Calculated properties

Sr2CoO4 (space group I4/mmm)
functional: r2SCAN
shear modulus: 68 GPa
Young's modulus E: 174 GPa

HfCuAuAl (space group F-43m)
functional: r2SCAN
shear modulus: 32.8 GPa
Young's modulus E: 91.8 GPa
Poisson's coefficient ν: 0.40
mass per unit volume: 11.9 g cm⁻³
K: 154 GPa
A^U: 2.0

C6H6In2F2Se4 (space group P-1), 1 GPa
functional: rVV10
remark: doubtful
m_h* (harmonic average over directions): 2.329 m_e

Zr2TaGe2 (space group P4/mbm), neutral Ta vacancy, 40-atom cell, from the pure elements
functional: HSE06
remark: doubtful: it includes the strain energy of another functional's geometry
ΔE_f: 2.77 eV